{"formula": "orthorhombic V₂B₃(010) with an orthorhombic VB(010) overlayer, fit 2", "xc": "r2SCAN+rVV10", "work of interfacial separation [J/m2]": 8.45, "shortest interatomic distance across the interface [Å]": 2.30, "CPD [eV]": -0.154}
{"formula": "NiAl(110) on Al-ended Ti3AlC2(0001) (312 MAX structure)", "xc": "r2SCAN+rVV10", "work of separation (WoS) [J/m2]": 2.93, "adhesion work (no more than twice the surface energy of the metal) [J/m2]": 2.93, "Young–Dupré contact angle [degrees]": 62, "interface spacing [Å]": 2.08}